DFT (r2SCAN) run on NbPt4Rh4 in I4/mmm, tetragonal finished: unscreened plasma energy of free electrons = 5.53 eV, least unscreened plasma energy over polarisations = 5.48 eV, plasmonic quality −ε1/ε2 at 633 nm = 0.27, sunlight absorbed by an opaque piece = 28 %, daylight through a 10 nm film = 11 %, width of hyperbolic range = 0.00 eV
DFT (r2SCAN) run on OPdSc3 in I4/mcm, tetragonal finished: unscreened plasma energy of free electrons = 2.98 eV, lowest plasmon = 12.94 eV, sunlight absorbed by an opaque piece = 54 %, daylight through a 10 nm film = 38 %, width of hyperbolic range = 0.00 eV, mean interband ε2 from 800 to 2500 nm = 18
DFT (r2SCAN) run on NbRhSb in F-43m finished: unscreened plasma energy of free electrons = 2.70 eV, lowest plasmon = 15.14 eV, sunlight absorbed by an opaque piece = 56 %, daylight through a 10 nm film = 25 %, mean interband ε2 from 800 to 2500 nm = 13
DFT (r2SCAN) run on As2Ir2Sr in I4/mmm, tetragonal finished: unscreened plasma energy of free electrons = 4.37 eV, least unscreened plasma energy over polarisations = 4.14 eV, lowest plasmon = 8.17 eV, sunlight absorbed by an opaque piece = 53 %, daylight through a 10 nm film = 36 %, width of hyperbolic range = 0.00 eV
DFT (r2SCAN) run on AlFe3Ni4 in I4/mmm, tetragonal finished: unscreened plasma energy of free electrons = 6.10 eV, lowest plasmon = 12.92 eV, plasmonic quality −ε1/ε2 at 633 nm = 0.03, sunlight absorbed by an opaque piece = 36 %, daylight through a 10 nm film = 19 %, width of hyperbolic range = 0.00 eV
DFT (r2SCAN) run on CaPtZn in Cmcm finished: unscreened plasma energy of free electrons = 4.81 eV, least unscreened plasma energy over polarisations = 3.14 eV, lowest plasmon = 7.93 eV, plasmonic quality −ε1/ε2 at 633 nm = 0.81, sunlight absorbed by an opaque piece = 37 %, daylight through a 10 nm film = 44 %
DFT (r2SCAN) run on Sc5HfPd4 in P4/mmm finished: unscreened plasma energy of free electrons = 4.62 eV, least unscreened plasma energy over polarisations = 2.54 eV, lowest plasmon = 11.47 eV, plasmonic quality −ε1/ε2 at 633 nm = 0.89, sunlight absorbed by an opaque piece = 37 %, daylight through a 10 nm film = 48 %
DFT (r2SCAN) run on Au4ScZr in P4/mmm, tetragonal finished: unscreened plasma energy of free electrons = 3.42 eV, least unscreened plasma energy over polarisations = 1.81 eV, lowest plasmon = 11.71 eV, sunlight absorbed by an opaque piece = 51 %, daylight through a 10 nm film = 20 %, width of hyperbolic range = 0.00 eV
DFT (r2SCAN) run on Al3CuHfRh2Zr2 in Amm2, orthorhombic finished: unscreened plasma energy of free electrons = 3.37 eV, least unscreened plasma energy over polarisations = 1.70 eV, lowest plasmon = 16.53 eV, sunlight absorbed by an opaque piece = 41 %, daylight through a 10 nm film = 18 %, width of hyperbolic range = 0.35 eV
DFT (r2SCAN) run on Ga2In5Mg5 in C2/m, monoclinic finished: unscreened plasma energy of free electrons = 6.85 eV, least unscreened plasma energy over polarisations = 6.43 eV, lowest plasmon = 11.81 eV, plasmonic quality −ε1/ε2 at 633 nm = 1.8, sunlight absorbed by an opaque piece = 13 %, daylight through a 10 nm film = 14 %
DFT (r2SCAN) run on AlLaPd2Zn in I-4m2, tetragonal finished: unscreened plasma energy of free electrons = 5.34 eV, least unscreened plasma energy over polarisations = 3.79 eV, lowest plasmon = 12.27 eV, plasmonic quality −ε1/ε2 at 633 nm = 0.98, sunlight absorbed by an opaque piece = 31 %, daylight through a 10 nm film = 38 %
DFT (r2SCAN) run on Ca5AuIn4 in P4/mmm finished: unscreened plasma energy of free electrons = 5.66 eV, least unscreened plasma energy over polarisations = 5.15 eV, lowest plasmon = 10.72 eV, plasmonic quality −ε1/ε2 at 633 nm = 0.92, sunlight absorbed by an opaque piece = 31 %, daylight through a 10 nm film = 42 %
r2SCAN+rVV10 run on Ac3Bi2Te in Immm, orthorhombic finished: unscreened plasma energy of free electrons = 3.41 eV, least unscreened plasma energy over polarisations = 3.35 eV, lowest plasmon = 1.06 eV, width of clear window above plasmon = 0.49 eV, sunlight absorbed by an opaque piece = 65 %, daylight through a 10 nm film = 46 %
DFT (r2SCAN) run on CuLaMnSi2 in I-4m2, tetragonal finished: unscreened plasma energy of free electrons = 3.76 eV, least unscreened plasma energy over polarisations = 3.65 eV, lowest plasmon = 14.86 eV, sunlight absorbed by an opaque piece = 50 %, daylight through a 10 nm film = 24 %, width of hyperbolic range = 0.00 eV
DFT (r2SCAN) run on MgPd2Ga2 in P4/mbm finished: unscreened plasma energy of free electrons = 5.10 eV, least unscreened plasma energy over polarisations = 4.75 eV, lowest plasmon = 12.06 eV, plasmonic quality −ε1/ε2 at 633 nm = 0.23, sunlight absorbed by an opaque piece = 37 %, daylight through a 10 nm film = 18 %
DFT (r2SCAN) run on Rh2SbY5 in I4/mcm, tetragonal finished: unscreened plasma energy of free electrons = 2.28 eV, lowest plasmon = 13.08 eV, sunlight absorbed by an opaque piece = 47 %, daylight through a 10 nm film = 31 %, width of hyperbolic range = 0.00 eV, mean interband ε2 from 800 to 2500 nm = 34
DFT (r2SCAN) run on HfIrMgPt in F-43m, cubic finished: unscreened plasma energy of free electrons = 6.10 eV, lowest plasmon = 15.18 eV, plasmonic quality −ε1/ε2 at 633 nm = 0.84, sunlight absorbed by an opaque piece = 36 %, daylight through a 10 nm film = 51 %, mean interband ε2 from 800 to 2500 nm = 39
DFT (r2SCAN) run on epsilon-Cu3Sn in Pmmn, orthorhombic finished: unscreened plasma energy of free electrons = 7.49 eV, least unscreened plasma energy over polarisations = 7.29 eV, lowest plasmon = 14.43 eV, sunlight absorbed by an opaque piece = 30 %, daylight through a 10 nm film = 21 %, width of hyperbolic range = 0.00 eV
DFT (r2SCAN) run on Pd2Cu2Ag3 in Cmmm finished: unscreened plasma energy of free electrons = 6.28 eV, least unscreened plasma energy over polarisations = 5.89 eV, plasmonic quality −ε1/ε2 at 633 nm = 0.62, sunlight absorbed by an opaque piece = 31 %, daylight through a 10 nm film = 31 %, width of hyperbolic range = 0.00 eV
DFT (r2SCAN) run on Mg3Ag2Zn3 in Pmmm finished: unscreened plasma energy of free electrons = 7.59 eV, least unscreened plasma energy over polarisations = 7.07 eV, lowest plasmon = 10.51 eV, plasmonic quality −ε1/ε2 at 633 nm = 1.1, sunlight absorbed by an opaque piece = 19 %, daylight through a 10 nm film = 16 %
DFT (r2SCAN) run on Al7Zn in Fm-3m, cubic finished: unscreened plasma energy of free electrons = 10.15 eV, lowest plasmon = 15.88 eV, plasmonic quality −ε1/ε2 at 633 nm = 1.2, sunlight absorbed by an opaque piece = 11 %, daylight through a 10 nm film = 7 %, mean interband ε2 from 800 to 2500 nm = 59
DFT (r2SCAN) run on Rh7Sb6Y4 in Im-3m, cubic finished: unscreened plasma energy of free electrons = 2.49 eV, lowest plasmon = 15.57 eV, plasmonic quality −ε1/ε2 at 633 nm = 0.00, sunlight absorbed by an opaque piece = 48 %, daylight through a 10 nm film = 27 %, mean interband ε2 from 800 to 2500 nm = 30
DFT (r2SCAN) run on BaInPd2 in P63/mmc, hexagonal finished: unscreened plasma energy of free electrons = 4.70 eV, least unscreened plasma energy over polarisations = 2.26 eV, lowest plasmon = 8.78 eV, plasmonic quality −ε1/ε2 at 633 nm = 0.42, sunlight absorbed by an opaque piece = 40 %, daylight through a 10 nm film = 48 %
DFT (r2SCAN) run on Sr3Zn2In in P4/mmm finished: unscreened plasma energy of free electrons = 4.75 eV, least unscreened plasma energy over polarisations = 4.24 eV, lowest plasmon = 9.97 eV, plasmonic quality −ε1/ε2 at 633 nm = 0.60, sunlight absorbed by an opaque piece = 33 %, daylight through a 10 nm film = 37 %